We ran DFT-r2SCAN on L12 NbRh3 and found that its formation energy per atom is -0.57 eV atom⁻¹.